Computed values

monoclinic Ti3SnO8 (P2, #3) by G0W0 from r2SCAN, before the exciton -> calculated G₀W₀ quasiparticle gap (excitonic effects neglected) 4.16 eV